formula; symmetry; functional; density of states at the Fermi energy [per eV per atom]
TbCuAl; P-62m; r2SCAN; 0.62
Sc5Rh6Cu; Immm; r2SCAN; 0.30
Zr6SiAs2; P-62m; r2SCAN; 0.28
MnAu; P4/mmm; r2SCAN; 0.34